formula, symmetry, functional, longitudinal sound velocity v_l (polycrystalline) [km s⁻¹], transverse sound velocity v_t of the polycrystalline aggregate [km s⁻¹], Θ_D (elastic) [K]
cubic ScZr3S, Pm-3m, MACE-MPA-0 (machine-learned potential), 5.512, 2.826, 329.0
cubic Sc3ZnN, Pm-3m, PET-MAD-S 1.6 (machine-learned potential), 7.453, 4.540, 584.0